Computed values

[the RPA on the spins' coupling (on r²SCAN+U's orbitals)] NaGe₂VO₆ (space group C2/c, No. 15) (remark: too small to rank the orders): RPA energy difference ΔE = E(AFM) − E(FM) = -5 meV per magnetic atom